| Compound | Symmetry | Method | Remark | Result |
|---|---|---|---|---|
| D022 titanium trialuminide | - | EAM (force field) | doubtful: it relaxed to a cell whose proportions differ from the given one's by over 8% | unit cell volume 133.4 Å³; number of formula units Z 2 |
| strontium iridium oxide Sr5Ir2O9 | P321 | r²SCAN | - | unit cell volume 693.1 Å³; number of formula units Z 3 |
| BiSbOSe2 | Cmc21 | vdW-DF2 | doubtful: it relaxed to a cell whose proportions differ from the given one's by over 8% | unit cell volume (20 atoms) 536.3 Å³ |
| rutile GeO2 | P42/mnm | RPBE+D3 | - | unit cell volume (Z = 2) 58.48 Å³ |